With rev-vdW-DF2, we obtain for BCsNa2P2 (space group I4/mmm) a unit cell volume of 324.0 Å³, a number of formula units Z of 2 and a volume per atom of 27.00 Å³.